Computed values

Compound & Symmetry & Functional & Remark & Bulk modulus K [GPa] \\
\hline
Zn4TeSe2S & I-42m & r2SCAN & - & 63 \\
Ba4IrCuZn2 & P-6m2 & r2SCAN+rVV10 & - & 20 \\
Ba4AgSb3O12 & Im-3m & r2SCAN & - & 129 \\
ScTiGe & P4/nmm & PET-OMat-S (machine-learned potential) & - & 94 \\
Pd$_2$TaAl & P4/mmm & r2SCAN & - & 199 \\
YScTe & P4/nmm & r2SCAN+rVV10 & - & 73 \\
K2PuCl6 & P-1 & r2SCAN+rVV10 & - & 14 \\
BaNiSe$_2$O$_8$ & R$\bar{3}$ & SevenNet-0 (machine-learned potential) & - & 47 \\
VCuAl2 & P4/mmm & r2SCAN & - & 125 \\
V2Os6C & P-3m1 & r2SCAN & - & 375 \\
MgAl2SnO6 & P-3m1 & rVV10 & - & 90 \\
YPd2GaSi & P4/nmm & r2SCAN & - & 131 \\
V4In3 & P6/mmm & PBEsol & not the ground state; doubtful & 119 \\
KGaSnS4 & I-4 & rev-vdW-DF2 & - & 20 \\
YInTe$_2$ & R$\bar{3}$m & r2SCAN+rVV10 & - & 33 \\
Ti$_6$PdZn & Pm$\bar{3}$ & r2SCAN & - & 127 \\